At the r2SCAN+U+rVV10 level, Cs₃HgMn₂Cl₉ in R3̄m, #166 shows a distance to the next valence band of its spin of 0.00 eV.
According to hybrid DFT (HSE06), diffusion of indium-site lanthanum via indium vacancies in zinc blende InP (q=-3) (remark: The r2SCAN search in 216 sites also met a path whose top is at only about 1.9 eV) has a migration barrier (in all three dimensions) of 2.17 eV.
According to AM05, Ba₃MgO in Pm3̄m, #221 has an energy of formation of -1.09 eV per atom.
At the perturbation theory (r2SCAN) level, BaYCuS₃ in Cmcm, #63 shows an electronic permittivity, as AMSET was given it of 6.0.
According to DFT (r2SCAN), CaAl₂Se₂S₂ in Cccm, #66 (at 300 K) has a lattice thermal conductivity of 1.9 W/(m K), an isotopically pure lattice thermal conductivity of 2.0 W/(m K), a lattice thermal conductivity in 100 nm grains of 1.6 W/(m K), a lattice thermal diffusivity of 1.3 mm²/s, an isochoric heat capacity of 1.55 MJ/(m³ K) and a heat capacity weighted anharmonic linewidth percent of frequency of 2.4.
According to hybrid DFT (HSE06), a chemically disordered alloy of Sb₂S₁.₈₇₅Se₁.₁₂₅ in Pnma, #62 has a gaps to the conduction edge at other points (zone-boundary point k = (0.5, 0, 0)) of 1.88 eV and a gaps to the conduction edge at other points (near k = (0.04, 0.28, 0.01)) of 1.96 eV.
At the PET-OMat-S (machine-learned potential) level, ordered Mg₀.₂₅Zn₀.₇₅S in P3m1, #156 shows a lowest optical phonon at the zone centre (negative if imaginary) of 54.60 cm⁻¹.
At the DFT (r2SCAN) level, Pt₅AgP in P4/mmm, #123 shows an interband ε2 (3 eV) of 12 and an interband ε2 (5 eV) of 6.4.
According to r2SCAN+U, BiCoPaO₅ in C2/c, #15 has an electron mass (at 11° from [101]) of 1.3 m_e, an electron mass (along b) of 3.0 m_e and an electron mass (at 4° from [10−1]) of 6.6 m_e.
At the r2SCAN+U level, Ba₂Mn₂O₅ in Pbam, #55 shows a rms displacement along one axis at 0 K (Ba) of 0.034 Å, a rms displacement along one axis at 0 K (Mn) of 0.037 Å and a rms displacement along one axis at 0 K (O) of 0.058 Å.
At the DFT (r2SCAN) level, VRh₂Zn in P4/mmm, #123 shows a nearest neighbours (Rh–Zn) of 2.60 Å and a nearest neighbours (V–Rh) of 2.60 Å.
According to hybrid DFT (HSE06), the (0001) surface of Bi₄In₂S₉ in P3̄c1, #165 (outermost layer Bi, subsurface 3 S and Bi, from the bulk band edges) has a surface electron affinity of 3.66 eV.
According to DFT (PBEsol), MgTiSi₂O₇ in C2, #5 has a hole mass (harmonic mean over directions) of 1.984 m_e and a median energy of the optical transitions of 8.452 eV.
According to evGW0@r2SCAN, MgSnCl₆ in R3̄, #148 has a calculated smallest direct gap of 5.125 eV.
At the DFT (r2SCAN) level, TiRuSb2O8 in Amm2 shows an energy of formation of -1.64 eV per atom.
According to DFT (PBEsol), Ag₄ZrTe₃S in Cm, #8 has a calculated smallest direct gap of 1.424 eV.
According to r2SCAN+rVV10, PaSnCl₆ in R3̄, #148 has an electrons per atom (filled shells, Pa 6d) of 2.1, an electrons per atom (filled shells, Pa 5f) of 1.8, a band centre from the valence band top (filled shells, Pa 5f) of -1.49 eV, an electrons per atom (filled shells, Sn 5s) of 1.9, a band centre from the valence band top (filled shells, Sn 5s) of -6.06 eV and an electrons per atom (filled shells, Sn 5p) of 1.2.
At the r2SCAN+rVV10 level, CsZnI₃ in Cmc2₁, #36 shows a mean Bader charge (Cs) of 0.84 e, a mean Bader charge (Zn) of 0.80 e and a mean Bader charge (I) of -0.55 e.
At the r2SCAN+rVV10 level, TlF in Pbcm, #57 shows an exfoliation energy of 20.8 meV/Å², an exfoliation energy of 70 meV/atom and a layer ionisation energy of 6.11 eV.
According to HSE06 with spin–orbit coupling, electrons in BaCu2SiTe4 in I222 has a Seebeck coefficient at 300 K (doping 1e+18 per cm³) of -349 μV/K, a Seebeck coefficient at 300 K (doping 1e+19 per cm³) of -162 μV/K and a Seebeck coefficient at 300 K (doping 1e+20 per cm³) of -44 μV/K.
According to hybrid DFT (HSE06), BaMn(PO4)F2 in P21/c has a calculated band gap of 3.26 eV.
At the DFT (r2SCAN) level, V₄FeRu₅ in P4/mmm, #123 shows a resistivity times mean free path along worst axis of 15.2 ×10⁻¹⁶ Ω m² and a spin polarisation of current of -26 %.
According to DFT (r2SCAN), SrBePaN₃ in P2₁/m, #11 has a quadrupole coupling size (Be) of 0.883 MHz, a highest NQR line (Be) of 0.442 MHz, a field gradient Vzz (Pa) of 73.3 ×10²¹ V/m² and a field gradient's asymmetry (Pa) of 0.39.
At the DFT (r2SCAN) level, Ba₄YNp₃O₁₂ in C2/m, #12 shows a calculated band gap of 0.67 eV.